Computed values

r2SCAN gives Co2FeSn (Pmn21) a total magnetic moment of 0.00 μB per formula unit. MS0 gives Fe7Ge (I4/mmm) a total spin moment of 18.11 μB per formula unit. r2SCAN gives Li2FeCoO4 (C2/m) (remark: another spin order may be lower) a total spin moment of 5.00 μB per formula unit. r²SCAN+rVV10 predicts that AlBaSi (P6_3/mmc) has a total magnetic moment of 0.00 μB/formula unit. r2SCAN predicts that high-temperature clinoenstatite (MgSiO3) (C2/c) has a total spin moment of 0.00 μB/formula unit. PBEsol gives InZnCo4Mn2 (P4/mmm) (remark: another spin order may be lower) a total spin moment of 7.77 μB/formula unit. HSE06 predicts that Mo2CoNi (I4/mmm) (remark: another spin order may be lower) has a total spin moment of 0.94 μB per formula unit. PBEsol predicts that CrMgRbBr6 (P312) (remark: another spin order may be lower) has a total spin moment of 3.00 μB per formula unit. r²SCAN+rVV10 gives ThNa2Sb2 (P-3m1) a magnetic moment per formula unit of 0.00 μB. r2SCAN predicts that Ir2ThBaN2 (P-4m2) has a total spin moment of 0.00 μB per formula unit. r²SCAN+U gives WFe2CuSr6O14 (C2) (remark: the magnetic order is undecided) a net moment m per formula unit of 7.00 μB. r²SCAN+rVV10 gives Ga2InO4F (R-3m) a net magnetic moment of 0.00 μB/formula unit.